DFT results

Within r²SCAN, an interstitial He atom (He_i) in VP4 (space group #15) is found to have an interstitial helium binding energy of -1.58 eV, a ΔV_rel(He_i) of 8.6 Å³ and a M_tot(host cell + one He atom) − M_tot(host cell) of 0.00 μB.